Sn2AgYS4 [P2/m]; M11; calculated direct gap E_g,dir: 5.428 eV